DFT results

1. CaTi2NbIn2 (space group P4/mmm), spin-orbit: if heavy: isotropic Eliashberg theory in r²SCAN isotropic Eliashberg Tc (r2SCAN, SOC-corrected where applicable) 1.6 K
2. RuRh8 (space group I4/mmm): isotropic Eliashberg theory in r²SCAN isotropic Eliashberg Tc (r2SCAN, SOC-corrected where applicable) 0.1 K
3. PrAg2In (space group Fm-3m): isotropic Eliashberg theory in r²SCAN isotropic Eliashberg Tc (r2SCAN, SOC-corrected where applicable) 0.3 K